Crystal, Symmetry, Functional, Result
VRh₆Sn, P4/mmm, DFT-r2SCAN, shortest Rh–Rh bond length 2.64 Å; V–Rh nearest-neighbor distance 2.64 Å; Rh–Sn nearest-neighbor distance 2.72 Å
ZnO, F-43m, derived from HSE06 and from an estimate of the branch point (r²SCAN), E_BP − E_VBM (shifted) 2.935 eV